Computed values

compound, space group, case, functional, result
BaLu2S4, Pnma, (100) facet, r2SCAN, surface IP 3.89 eV
PbSe3, P21/m, -, r2SCAN+rVV10, G 11.4 GPa; Young's modulus of elasticity 28.6 GPa; Poisson ratio (ν) 0.26; mass per unit volume 6.25 g cm⁻³; hydrostatic bulk modulus 18.2 GPa; Ranganathan–Ostoja-Starzewski anisotropy index 3.9